First-principles data

crystal & symmetry & case & method & remark & result \\
\hline
Y₅Ge₃(0001) on InSe(0001) [P6₃/mmc] & - & - & r2SCAN+rVV10 & - & minimum interfacial distance 2.81 Å; interfacial dipole energy -2.85 eV \\
lutetium tungsten nitride (LuWN₃) & R3c & - & HSE06 & - & volume per atom 12 A^3/atom \\
ordered BaMg₀.₂₅Zn₀.₇₅ & P4/mmm & - & r2SCAN & - & dNN(Ba–Zn) 3.54 Å; dNN(Ba–Mg) 3.65 Å \\
AgHf2TeO8 & Cmmm & at 300 K & r2SCAN & - & κL ∥ a (within one 100 nm grain) 8.9 W m-1 K-1; b-axis κph within one 100 nm crystallite 8.7 W m-1 K-1; lattice contribution to the thermal conductivity along c within one grain of size 100 nm 8.0 W m-1 K-1 \\
PdSiGe & Pmn2₁ & - & OFR2 & - & volume per atom 16 A^3/atom \\
NaDySeS & R3m & - & r2SCAN & - & density-of-states mass of conduction electrons 1.4 mₑ; effective conduction band density of states (300 K) 4.1e+19 cm^-3; energy difference between the first and second conduction bands 2.46 eV; effective hole mass 0.84 mₑ; hole density-of-states effective mass 1.7 mₑ; hole effective density of states (Nv) at room temperature 5.6e+19 cm^-3 \\
HoTe(100) on Al(100) & - & - & r2SCAN+rVV10 & - & work of separation 1.17 J/m^2; minimum interfacial distance 2.91 Å; contact potential difference -0.93 eV \\
amorphous Hf₀.₆Al₀.₁₆Zr₀.₁₆La₀.₀₈Ox & - & - & r2SCAN+rVV10 & a learned potential made the glass; this method failed its lab check; its conductivities tend to be low & vibrational thermal conductivity at 600 K in the Allen–Feldman model 0.985 W m-1 K-1 \\